First-principles data

NaCl-type SrS
functional: SevenNet-0 (machine-learned potential)
cell volume: 223.0 Å³
number of atoms in the cell: 8

Ti2BC (Cmcm)
functional: DFT (r2SCAN)
cell volume (16 atoms): 169.3 Å³

intermetallic NiCo2Al2 (P3m1)
functional: DFT (LDA)
cell volume (5 atoms): 61.21 Å³
volume per atom: 12.24 Å³

intermetallic LaInGa (P-6m2)
functional: SevenNet-0 (machine-learned potential)
cell volume: 80.76 Å³
number of atoms in the cell: 3
volume per atom: 26.92 Å³

MnCo3Si4 (manganese cobalt silicide) (R3)
functional: DFT (r2SCAN)
cell volume (hexagonal axes, Z = 3): 259.2 Å³

intermetallic Fe3Mn2Pt4Ni3 (P2/m)
functional: PET-OMat-S (machine-learned potential)
remark: not the ground state
cell volume: 159.2 Å³
number of atoms in the cell: 12

CaTe2 (calcium telluride) (I4/mcm)
functional: r2SCAN+rVV10
cell volume: 371.2 Å³
number of atoms in the cell: 12

LaB6 (lanthanum boride) (Pm-3m)
functional: DFT (PBEsol)
cell volume: 70.47 Å³
number of formula units Z: 1
volume per atom: 10.07 Å³

Ta5S2 (tantalum sulfide) (I4/mmm)
functional: r2SCAN+rVV10
cell volume: 237.7 Å³
number of formula units Z: 2

Pt2Pd3Ge2Si3 (P3m1)
functional: DFT (r2SCAN)
cell volume (10 atoms): 168.9 Å³
volume per atom: 16.89 Å³

TaOsSb (tantalum osmium antimonide) (F-43m)
functional: DFT (r2SCAN)
cell volume: 237.6 Å³
number of atoms in the cell: 12

Ta4AlC3 (P63/mmc)
functional: revTPSS
cell volume (16 atoms): 201.4 Å³
volume per atom: 12.59 Å³

La4IrS3 (lanthanum iridium sulfide) (Cmmm)
functional: r2SCAN+rVV10
cell volume: 415.5 Å³
number of atoms in the cell: 16

α-Nb2C (Pnma)
functional: hybrid DFT (HSE06)
cell volume: 166.1 Å³
number of formula units Z: 4
volume per atom: 13.84 Å³

TaSiC2 (P-4m2)
functional: PET-OMAD-S (machine-learned potential)
cell volume (Z = 1): 48.73 Å³
volume per atom: 12.18 Å³

Ta2Re2S7Se (P3m1)
functional: rVV10
cell volume (12 atoms): 235.2 Å³

intermetallic V4Os (P42/m)
functional: DFT (r2SCAN)
cell volume: 538.0 Å³
number of atoms in the cell: 40

UAlSi (uranium aluminum silicide) (P-6m2)
functional: DFT (r2SCAN)
cell volume: 244.6 Å³
number of formula units Z: 4

RuRhPd (P4/nmm)
functional: DFT (r2SCAN)
cell volume (6 atoms): 84.24 Å³

Ca2LuBiO6 (calcium lutetium bismuth oxide) (P21/c)
functional: DFT (r2SCAN)
cell volume: 269.6 Å³
number of formula units Z: 2

intermetallic Rh2ZnGa (Fm-3m)
functional: DFT (r2SCAN)
cell volume (16 atoms): 213.3 Å³

BaRhSiO6 (P312)
functional: DFT (LDA)
remark: doubtful
cell volume: 119.0 Å³
number of atoms in the cell: 9
volume per atom: 13.23 Å³

Co3Ge (cobalt germanide) (Pm-3m)
functional: DFT (PBEsol)
cell volume: 43.37 Å³
number of atoms in the cell: 4

Sr2PdGe3 (strontium palladium germanide) (Fmmm)
functional: DFT (r2SCAN)
cell volume (48 atoms): 1176 Å³

AlSbI5 (C2)
functional: r2SCAN+rVV10
cell volume (28 atoms): 1219 Å³

ZrV3O9 (Cc)
functional: hybrid DFT (HSE06)
cell volume: 891.3 Å³
number of atoms in the cell: 52

PtVSbS6 (P2/m)
functional: r2SCAN+rVV10
cell volume (Z = 8): 1476 Å³

Pb4SiC3 (P3m1)
functional: DFT (LDA)
cell volume: 152.1 Å³
number of atoms in the cell: 8

Ba2Cu2PBiO (Cm)
functional: DFT (PBEsol)
cell volume: 326.8 Å³
number of formula units Z: 2

Ba2NiLi3Si2 (barium nickel lithium silicide) (P3m1)
functional: DFT (PBEsol)
cell volume: 173.8 Å³
number of formula units Z: 1

cubic Laves phase CaAl2
functional: DFT (PBE)
cell volume: 514.8 Å³
number of formula units Z: 8

ordered Sb1.5P1.5AsGa (R3m)
functional: DFT (PBEsol)
cell volume (hexagonal axes, 30 atoms): 798.9 Å³